compound	symmetry	theory	result
Ti4TaIn	C2/m	r²SCAN	principal EFG component Vzz at the Ta site 26.5 ×10²¹ V/m²; tantalum electric field gradient (EFG) asymmetry parameter 0.36; unsigned quadrupole coupling constant (QCC) of Ta 2031 MHz; maximum tantalum nuclear quadrupole resonance (NQR) frequency 430 MHz; principal EFG component Vzz at the In site 4.79 ×10²¹ V/m²; indium electric field gradient (EFG) asymmetry parameter 0.78
Ca3NiAl3Si2	P-62m	r²SCAN	principal EFG component Vzz at the Ca site -0.74 ×10²¹ V/m²; calcium electric field gradient (EFG) asymmetry parameter 0.29; unsigned quadrupole coupling constant (QCC) of Ca 0.731 MHz; maximum calcium nuclear quadrupole resonance (NQR) frequency 0.155 MHz; principal EFG component Vzz at the Ni site 3.30 ×10²¹ V/m²; nickel electric field gradient (EFG) asymmetry parameter 0.00